DFT results

crystal	symmetry	method	result
PbCu2O3	Cmmm	HSE12	volume of the unit cell (Z = 2) 163.8 Å³; volume per atom 13.65 Å³
Cd4MgSe2Te3	Imm2	r2SCAN0	volume of the unit cell 637.5 Å³; number of atoms in the cell 20
Fe2AlGe	P4/mmm	DFT-r2SCAN	volume of the unit cell 45.48 Å³; number of formula units Z 1
POBr3	Aem2	r2SCAN+D3(BJ)	volume of the unit cell 593.8 Å³; number of atoms in the cell 20
HgHfBr6	R-3	SevenNet-0+D3(BJ) (machine-learned potential)	volume of the unit cell (hexagonal axes, Z = 3) 717.7 Å³
KCaF3	P4/mmm	DFT-r2SCAN	volume of the unit cell (5 atoms) 79.55 Å³; volume per atom 15.91 Å³
L21 NbRu2Al	-	optB86b-vdW	volume of the unit cell 233.2 Å³; number of formula units Z 4
PdInSn	P3m1	DFT-PBE	volume of the unit cell (3 atoms) 66.33 Å³
C2H4N8O2Rb2	P21/c	r2SCAN+rVV10	volume of the unit cell (36 atoms) 445.7 Å³
ZrNbPt4	C2/m	DFT-r2SCAN	volume of the unit cell 202.2 Å³; number of formula units Z 2; volume per atom 16.85 Å³
LiAlNBr	R3m	PBE+D3(BJ)	volume of the unit cell (hexagonal axes) 210.3 Å³; number of formula units Z 3
TaCu	R-3m	DFT-PBE	volume of the unit cell (hexagonal axes) 94.34 Å³; number of formula units Z 3